{"formula": "CsAlI4", "sg": "P21/m", "xc": "DFT-HSE06", "computed lowest direct bandgap [eV]": 4.22}
{"formula": "Hg2CdTe2I2", "sg": "I2_12_12_1", "xc": "r2SCAN+rVV10", "computed lowest direct bandgap [eV]": 1.84}
{"formula": "CaY2Te4", "sg": "P2/m", "xc": "DFT-HSE06", "computed lowest direct bandgap [eV]": 1.23}
{"formula": "LiCa4Sb2N", "sg": "I-4m2", "xc": "DFT-HSE06", "computed lowest direct bandgap [eV]": 1.32, "computed Eg (with SOC) [eV]": 1.00}